Computed values

At the r2SCAN + spin-orbit coupling level, the strontium nickel sulfide SrNi₂S₄ in P2₁/m, monoclinic (remark: The undoped crystal's own electrons and holes change the coefficient by 10 μV/K or more up to 10¹⁹ per cm³ at 600 K and up to 10²⁰ at 900 K, and the second set's often at heavier doping and lower temperature too. Those values, of which some even have their sign reversed, hang on the gap, and on giving electrons and holes the same relaxation time. r2SCAN usually makes a gap too narrow) shows an intrinsic conductivity normalised by the relaxation time τ at 600 K of 0.016 ×10¹⁸ per Ω m s and an intrinsic conductivity normalised by the relaxation time τ at 900 K of 0.25 ×10¹⁸ per Ω m s.
At the r2SCAN + spin-orbit coupling level, Ba2GaSbO in P21/m (remark: The undoped crystal's own electrons and holes change the coefficient by 10 μV/K or more up to 10¹⁹ per cm³ at 600 K and up to 10²⁰ at 900 K, and the second set's often at heavier doping and lower temperature too. Those values, of which some even have their sign reversed, hang on the gap, and on giving electrons and holes the same relaxation time. r2SCAN usually makes a gap too narrow. HSE06 gives these bands a gap of 0.51 eV) shows an intrinsic conductivity normalised by the relaxation time τ at 300 K of 0.0022 ×10¹⁸ per Ω m s, an intrinsic conductivity normalised by the relaxation time τ at 600 K of 0.17 ×10¹⁸ per Ω m s and an intrinsic conductivity normalised by the relaxation time τ at 900 K of 0.92 ×10¹⁸ per Ω m s.
At the r2SCAN + spin-orbit coupling level, BaSiTe₃ in P1̄, triclinic (remark: The undoped crystal's own electrons and holes change the coefficient by 10 μV/K or more up to 10¹⁸ per cm³ at 900 K, and the second set's often at heavier doping and lower temperature too. Those values hang on the gap, and on giving electrons and holes the same relaxation time. r2SCAN usually makes a gap too narrow. HSE06 gives these bands a gap of 1.43 eV) shows an intrinsic conductivity normalised by the relaxation time τ at 600 K of 0.00020 ×10¹⁸ per Ω m s and an intrinsic conductivity normalised by the relaxation time τ at 900 K of 0.013 ×10¹⁸ per Ω m s.
At the r2SCAN + spin-orbit coupling level, Bi₃SbSe₆ in P2₁/m, monoclinic (remark: The undoped crystal's own electrons and holes change the coefficient by 10 μV/K or more up to 10¹⁸ per cm³ at 600 K and up to 10¹⁹ at 900 K, and the second set's often at heavier doping and lower temperature too. Those values, of which some even have their sign reversed, hang on the gap, and on giving electrons and holes the same relaxation time. r2SCAN usually makes a gap too narrow. HSE06 gives these bands a gap of 0.86 eV) shows an intrinsic σ/τ along the most conductive axis at 600 K of 0.028 ×10¹⁸ per Ω m s, an intrinsic σ/τ along the most conductive axis at 900 K of 0.38 ×10¹⁸ per Ω m s, a σ_2/τ (undoped, 600 K) of 0.012 ×10¹⁸ per Ω m s, a σ_2/τ (undoped, 900 K) of 0.14 ×10¹⁸ per Ω m s, a smallest principal value of intrinsic σ/τ at 600 K of 0.0043 ×10¹⁸ per Ω m s and a smallest principal value of intrinsic σ/τ at 900 K of 0.053 ×10¹⁸ per Ω m s.
At the r2SCAN + spin-orbit coupling level, Sn₂Zn₂Sb₃As in C2, monoclinic (remark: The undoped crystal's own electrons and holes change the coefficient by 10 μV/K or more up to 10¹⁸ per cm³ at 300 K, up to 10¹⁹ at 600 K and up to 10²⁰ at 900 K, and the second set's often at heavier doping and lower temperature too. Those values, of which some even have their sign reversed, hang on the gap, and on giving electrons and holes the same relaxation time. r2SCAN usually makes a gap too narrow. HSE06 gives these bands a gap of 0.35 eV) shows a smallest principal value of intrinsic σ/τ at 300 K of 0.14 ×10¹⁸ per Ω m s, a smallest principal value of intrinsic σ/τ at 600 K of 0.77 ×10¹⁸ per Ω m s and a smallest principal value of intrinsic σ/τ at 900 K of 2.0 ×10¹⁸ per Ω m s.
At the r2SCAN + spin-orbit coupling level, Sr6GaN5 in P63/mcm (remark: The undoped crystal's own electrons and holes change the coefficient by 10 μV/K or more up to 10¹⁹ per cm³ at 600 K and up to 10²⁰ at 900 K, and the second set's often at heavier doping and lower temperature too. Those values, of which some even have their sign reversed, hang on the gap, and on giving electrons and holes the same relaxation time. r2SCAN usually makes a gap too narrow. HSE06 gives these bands a gap of 1.17 eV) shows an undoped electrical conductivity over relaxation time along the a axis at 300 K of 7.4e-05 ×10¹⁸ per Ω m s, an undoped electrical conductivity over relaxation time along the a axis at 600 K of 0.037 ×10¹⁸ per Ω m s, an undoped electrical conductivity over relaxation time along the a axis at 900 K of 0.39 ×10¹⁸ per Ω m s, an undoped electrical conductivity over relaxation time along the c axis at 300 K of 8e-05 ×10¹⁸ per Ω m s, an undoped electrical conductivity over relaxation time along the c axis at 600 K of 0.041 ×10¹⁸ per Ω m s and an undoped electrical conductivity over relaxation time along the c axis at 900 K of 0.46 ×10¹⁸ per Ω m s.
According to r2SCAN + spin-orbit coupling, the potassium cadmium oxide K₂Cd₂O₃ in P2₁/c, monoclinic (remark: The undoped crystal's own electrons and holes change the coefficient by 10 μV/K or more up to 10¹⁸ per cm³ at 900 K, and the second set's often at heavier doping and lower temperature too. Those values hang on the gap, and on giving electrons and holes the same relaxation time. r2SCAN usually makes a gap too narrow. HSE06 gives these bands a gap of 1.93 eV) has an intrinsic σ/τ along the most conductive axis at 600 K of 0.00022 ×10¹⁸ per Ω m s, an intrinsic σ/τ along the most conductive axis at 900 K of 0.015 ×10¹⁸ per Ω m s, a σ_2/τ (undoped, 600 K) of 0.00021 ×10¹⁸ per Ω m s, a σ_2/τ (undoped, 900 K) of 0.014 ×10¹⁸ per Ω m s, a smallest principal value of intrinsic σ/τ at 600 K of 0.00017 ×10¹⁸ per Ω m s and a smallest principal value of intrinsic σ/τ at 900 K of 0.012 ×10¹⁸ per Ω m s.
According to r2SCAN + spin-orbit coupling, Bi₃SeS₃ in P2₁/m, monoclinic (remark: The undoped crystal's own electrons and holes change the coefficient by 10 μV/K or more up to 10²¹ per cm³ at 300 K, up to 10²¹ at 600 K and up to 10²¹ at 900 K, and the second set's often at heavier doping and lower temperature too. Those values, of which some even have their sign reversed, hang on the overlap, and on giving electrons and holes the same relaxation time. r2SCAN can close a real gap. HSE06 gives these bands no gap) has a smallest principal value of intrinsic σ/τ at 300 K of 46 ×10¹⁸ per Ω m s, a smallest principal value of intrinsic σ/τ at 600 K of 43 ×10¹⁸ per Ω m s and a smallest principal value of intrinsic σ/τ at 900 K of 40 ×10¹⁸ per Ω m s.
At the HSE06 + spin-orbit coupling level, the indium selenide InSe₃ in P1, triclinic shows an intrinsic σ/τ along the most conductive axis at 900 K of 0.0037 ×10¹⁸ per Ω m s, a σ_2/τ (undoped, 900 K) of 0.0010 ×10¹⁸ per Ω m s and a smallest principal value of intrinsic σ/τ at 900 K of 0.00086 ×10¹⁸ per Ω m s.
According to HSE06 + spin-orbit coupling, intermetallic Li₇Sn₂ in Cmmm, orthorhombic has an undoped electrical conductivity over relaxation time along the a axis at 300 K of 100 ×10¹⁸ per Ω m s, an undoped electrical conductivity over relaxation time along the a axis at 600 K of 110 ×10¹⁸ per Ω m s, an undoped electrical conductivity over relaxation time along the a axis at 900 K of 110 ×10¹⁸ per Ω m s, an undoped conductivity σ along lattice vector b divided by scattering time τ at 300 K of 28 ×10¹⁸ per Ω m s, an undoped conductivity σ along lattice vector b divided by scattering time τ at 600 K of 29 ×10¹⁸ per Ω m s and an undoped conductivity σ along lattice vector b divided by scattering time τ at 900 K of 32 ×10¹⁸ per Ω m s.
According to r2SCAN + spin-orbit coupling, ordered Cd₀.₅Zn₀.₅Se in R3m, rhombohedral has an undoped electrical conductivity over relaxation time along the a axis at 600 K of 6.8e-05 ×10¹⁸ per Ω m s, an undoped electrical conductivity over relaxation time along the a axis at 900 K of 0.0049 ×10¹⁸ per Ω m s, an undoped electrical conductivity over relaxation time along the c axis at 600 K of 5.8e-05 ×10¹⁸ per Ω m s and an undoped electrical conductivity over relaxation time along the c axis at 900 K of 0.0043 ×10¹⁸ per Ω m s.
At the HSE06 + spin-orbit coupling level, the strontium magnesium bismuth fluoride SrMgBiF in P4/nmm, tetragonal shows an undoped electrical conductivity over relaxation time along the a axis at 600 K of 0.0032 ×10¹⁸ per Ω m s, an undoped electrical conductivity over relaxation time along the a axis at 900 K of 0.071 ×10¹⁸ per Ω m s, an undoped electrical conductivity over relaxation time along the c axis at 600 K of 0.00041 ×10¹⁸ per Ω m s and an undoped electrical conductivity over relaxation time along the c axis at 900 K of 0.010 ×10¹⁸ per Ω m s.
According to HSE06 + spin-orbit coupling, W2SeS3 in Pm has an intrinsic σ/τ along the most conductive axis at 900 K of 0.0013 ×10¹⁸ per Ω m s, a σ_2/τ (undoped, 900 K) of 0.0013 ×10¹⁸ per Ω m s and a smallest principal value of intrinsic σ/τ at 900 K of 0.00096 ×10¹⁸ per Ω m s.
At the HSE06 + spin-orbit coupling level, intermetallic SrCaZnBi₂ in Cmc2₁, orthorhombic shows an intrinsic conductivity normalised by the relaxation time τ at 300 K of 4.0 ×10¹⁸ per Ω m s, an intrinsic conductivity normalised by the relaxation time τ at 600 K of 5.6 ×10¹⁸ per Ω m s and an intrinsic conductivity normalised by the relaxation time τ at 900 K of 7.7 ×10¹⁸ per Ω m s.
According to HSE06 + spin-orbit coupling, antimonselite (antimony(III) selenide) has an intrinsic conductivity normalised by the relaxation time τ at 900 K of 0.0046 ×10¹⁸ per Ω m s.
At the r2SCAN + spin-orbit coupling level, ZnBaSbF in P4/nmm, tetragonal (remark: The undoped crystal's own electrons and holes change the coefficient by 10 μV/K or more up to 10²⁰ per cm³ at 300 K, up to 10²⁰ at 600 K and up to 10²¹ at 900 K, and the second set's often at heavier doping and lower temperature too. Those values, of which some even have their sign reversed, hang on the overlap, and on giving electrons and holes the same relaxation time. r2SCAN can close a real gap) shows an undoped electrical conductivity over relaxation time along the a axis at 300 K of 28 ×10¹⁸ per Ω m s, an undoped electrical conductivity over relaxation time along the a axis at 600 K of 36 ×10¹⁸ per Ω m s and an undoped electrical conductivity over relaxation time along the a axis at 900 K of 42 ×10¹⁸ per Ω m s.